First-principles data

Ag2Pd3Zn in P4/mmm / DFT-PBEsol / volume per atom 15 Å3/atom